{"compound": "ordered Mg₁.₅Zn₁.₅Au", "space_group": "No. 63", "method": "r²SCAN", "unscreened Drude plasma frequency ħω_p [eV]": 5.99, "minimum unscreened plasma energy over polarizations [eV]": 5.52, "lowest volume plasmon energy E_p [eV]": 12.09, "Q_LSP (−ε′/ε″) at 633 nm": 1.0, "fraction of incident sunlight absorbed by an opaque specimen [%]": 21, "luminous transmittance of a 10 nm thick film [%]": 22}
{"compound": "TiGaSbO₆", "space_group": "No. 102", "method": "r²SCAN", "Ga-site V_zz [×10²¹ V/m²]": -1.56, "asymmetry parameter of the electric field gradient at Ga": 0.93, "magnitude of C_Q(Ga) [MHz]": 6.44, "highest-frequency Ga NQR line [MHz]": 3.65, "Ti-site V_zz [×10²¹ V/m²]": 2.40, "asymmetry parameter of the electric field gradient at Ti": 0.67}
{"compound": "AlZnRhTi", "space_group": "No. 216", "method": "r²SCAN", "real part of the dielectric function at 633 nm": 1.2, "optical dielectric constant (imaginary part, 633 nm)": 29}
{"compound": "ZrCu₂Te₂Se", "space_group": "No. 12", "method": "r²SCAN", "heat of formation [eV atom⁻¹]": -0.7}